| Crystal | Symmetry | System | Functional | Remark | Result |
|---|---|---|---|---|---|
| O₈Pd₄Sr | R3̄m | - | PBEsol+U | - | strongest IR peak position 508 cm⁻¹; integrated intensity of the strongest infrared absorption band 4274 km/mol; total integrated IR intensity 6947 km/mol; highest polar longitudinal optical phonon frequency 603 cm⁻¹ |
| BaGaAlTe4 | P4/nbm | Si on Al's site | r²SCAN+rVV10 with HSE06 band edges | - | trap level Et − Ev (+/0) 1.46 eV; trap depth Ec − Et (+/0) 0.21 eV |
| LaRh₃Si₂ | Imma | isolated As impurity | r²SCAN | it replaces Si | heat of solution ΔH_sol at the solubility limit 0.33 eV; change in volume on solute incorporation 3.2 Å³ per solute atom |
| Tl3La2DyTe6 | C2/m | - | r²SCAN+rVV10 | 4f levels left out | distance to the convex hull 4 meV per atom; mass per unit volume 6.96 g/cm^3; formation energy E_f calculated with spin–orbit coupling (SOC) -1.252 eV/atom |
| O₃Sr₂Zn | Immm | - | PBEsol | - | transverse elastic wave velocity in the polycrystal 3.058 km s⁻¹; elastic-constant Debye temperature TD 414.8 K |
| CaFeO₆Si₂ | C2/c | - | B3LYP | in its own antiferromagnetic order | magnetic moment per atom 0.00 μB per atom |
| ferroelectric orthorhombic HfO₂ | - | complex formed by a La atom occupying a Hf lattice site and a Sc atom occupying a Hf lattice site | r²SCAN | the host may rearrange around La_Hf–Sc_Hf(+2); the host may rearrange around La_Hf–Sc_Hf(+1) | trap level Et − Ev (2+/+) -0.17 eV |
| InTeSe | P21/c | - | r²SCAN+rVV10 shifted to the HSE06 gap | - | refractive index n at 24° from [100] (λ = 589 nm) 3.61; nb(589 nm) 5.77; refractive index (589 nm, 42° from c) 4.47 |
| tetragonal HgO | - | - | r²SCAN | - | 11 component of the elastic stiffness tensor in Voigt notation 178 GPa; 12 component of the elastic stiffness tensor in Voigt notation 125 GPa; 13 component of the elastic stiffness tensor in Voigt notation 122 GPa; 33 component of the elastic stiffness tensor in Voigt notation 126 GPa; 44 component of the elastic stiffness tensor in Voigt notation 24.9 GPa; 66 component of the elastic stiffness tensor in Voigt notation 2.0 GPa |
| O₆PbSnTi | Pca2₁ | - | r²SCAN+rVV10 | - | average volume per atom 11.7 Å³ per atom |
| Ir₂Mn₂Rh₃ | C2/m | - | r²SCAN | - | formation energy from the elements -0.24 eV/atom |
| monoclinic O₂Zr | P2₁/c | complex formed by a La atom occupying a Zr lattice site and a Si atom occupying a Zr lattice site | HSE06 | the host may rearrange around La_Zr–Si_Zr(+1) | net spin magnetic moment ms at defect charge +1 2 Bohr magnetons |
| BiP₂Y₄ | Cmcm | - | r²SCAN+rVV10 | - | shear modulus 41.2 GPa; elastic modulus 104 GPa; negative ratio of transverse to axial strain 0.27; mass per unit volume 5.67 g/cm^3; hydrostatic bulk modulus 74.4 GPa; universal anisotropy index A^U 0.54 |
| Ge₂Hf₃(110) surface | P4/mbm | outermost layer Hf, subsurface 2 Hf | r²SCAN | - | work function φ 4.06 eV |
| BaF₈Sn₂V | P1̄ | - | r²SCAN+U | - | vibrational Helmholtz energy A_vib at 50 K 39 meV per atom; vibrational Helmholtz energy A_vib at 100 K 36 meV per atom; vibrational Helmholtz energy A_vib at 200 K 19 meV per atom; vibrational Helmholtz energy A_vib at 298 K -8 meV per atom; vibrational Helmholtz energy A_vib at 600 K -131 meV per atom; vibrational Helmholtz energy A_vib at 1000 K -353 meV per atom |
| I₂O₆Zn | P2₁ | at 300 K | r²SCAN | - | phonon frequency at 50% of cumulative κ_lat (grain size 100 nm) 44 cm⁻¹; phonon frequency at 90% of cumulative κ_lat (grain size 100 nm) 136 cm⁻¹ |